First-principles data

1. Sr2Cu15Ga2 in R-3m, rhombohedral: DFT (r2SCAN) energy above hull 66 meV/atom, cohesive energy 3.61 eV/atom, states at Fermi level 0.40 per eV per atom, unenhanced Sommerfeld coefficient 18.1 mJ/(mol K²), density 7.68 g/cm³
2. Sm3Ni6Ga2 in Im-3m, cubic: DFT (r2SCAN) energy above hull 1 meV/atom, states at Fermi level 0.72 per eV per atom, unenhanced Sommerfeld coefficient 18.6 mJ/(mol K²), density 8.81 g/cm³
3. Ba2NpNbO6 in C2/m: DFT (r2SCAN) energy above hull 37 meV/atom, cohesive energy 6.43 eV/atom, states at Fermi level 0.07 per eV per atom, unenhanced Sommerfeld coefficient 1.7 mJ/(mol K²), density 7.39 g/cm³, formation energy with spin-orbit coupling -3.226 eV/atom
4. Sc5TiN6 in C2/m, monoclinic: DFT (r2SCAN) energy above hull 0.0 meV/atom, cohesive energy 6.61 eV/atom, states at Fermi level 0.14 per eV per atom, unenhanced Sommerfeld coefficient 4.1 mJ/(mol K²), density 4.50 g/cm³
5. K2Co(CO3)2·4H2O in P21/c: r2SCAN+U+rVV10 isochoric heat capacity (50 K) 64 J/(mol K), isochoric heat capacity (100 K) 150 J/(mol K), isochoric heat capacity (200 K) 239 J/(mol K), isochoric heat capacity (298 K) 299 J/(mol K), isochoric heat capacity (600 K) 409 J/(mol K), isochoric heat capacity (1000 K) 478 J/(mol K)
6. ZrNi5Pt6 in Cmmm, orthorhombic: DFT (r2SCAN) energy above hull 71 meV/atom, cohesive energy 5.63 eV/atom, states at Fermi level 0.85 per eV per atom, unenhanced Sommerfeld coefficient 24.1 mJ/(mol K²), density 15.5 g/cm³, formation energy with spin-orbit coupling -0.363 eV/atom
7. V4SnO2Se in P-6m2, hexagonal: PBEsol+DMFT electronic heat capacity coefficient γ 9.512 mJ/(mol K²)
8. Sr5Ga2N4 in Cmce, orthorhombic: DFT (r2SCAN) vibrational entropy (50 K) 36 J/(mol K), vibrational entropy (100 K) 113 J/(mol K), vibrational entropy (200 K) 240 J/(mol K), vibrational entropy (298 K) 332 J/(mol K), vibrational entropy (600 K) 513 J/(mol K), vibrational entropy (1000 K) 650 J/(mol K)
9. SrNi6P2 in Cmmm: DFT (r2SCAN) energy above hull 91 meV/atom, cohesive energy 4.51 eV/atom, states at Fermi level 0.65 per eV per atom, unenhanced Sommerfeld coefficient 13.77 mJ/(mol K²), density 6.59 g/cm³
10. Zr2Ti3Co2 in C2/m, monoclinic: DFT (r2SCAN) energy above hull 106 meV/atom, cohesive energy 5.11 eV/atom, states at Fermi level 1.01 per eV per atom, unenhanced Sommerfeld coefficient 16.59 mJ/(mol K²), density 6.31 g/cm³
11. NdBO3 in Pnma: DFT (r2SCAN) vibrational entropy (50 K) 6.0 J/(mol K), vibrational entropy (100 K) 23.0 J/(mol K), vibrational entropy (200 K) 59.5 J/(mol K), vibrational entropy (298 K) 89.0 J/(mol K), vibrational entropy (600 K) 155.5 J/(mol K), vibrational entropy (1000 K) 213.0 J/(mol K)
12. RbCu4Se3 in P4/mmm, tetragonal: DFT (r2SCAN) energy above hull 12 meV/atom, cohesive energy 3.44 eV/atom, states at Fermi level 0.39 per eV per atom, unenhanced Sommerfeld coefficient 7.36 mJ/(mol K²), density 5.94 g/cm³
13. CsAgHfSe2S in P2_1/m, monoclinic: r2SCAN+rVV10, harmonic, at constant volume harmonic heat capacity at 298 K by r2SCAN 143.4 J/(mol K)
14. ordered Hf0.25Ti0.75N in Pmmm, orthorhombic: PBEsol+DMFT electronic heat capacity coefficient γ 2.114 mJ/(mol K²)
15. VMnCoPt in Pmmm: PBEsol+DMFT electronic heat capacity coefficient γ 34.908 mJ/(mol K²)
16. Ni2AuZn in Pmmn, (100) surface, 6.4 Å film: PBEsol+DMFT electronic heat capacity coefficient γ 23.412 mJ/(mol K²)